BiSeCl in No. 186 by rev-vdW-DF2 → unit cell volume 178.6 Å³, number of formula units Z 2
Hf2Ir2Co2InGa in No. 115 by DFT (r2SCAN) → volume of the conventional unit cell (8 atoms) 124.0 Å³